Calculated properties

Compound & Space group & Method & Cell volume V (Z = 1) [Å³] & Volume per atom [Å³] \\
\hline
GaB3As3Sb & P3m1 & SCAN & 135.0 & 16.87 \\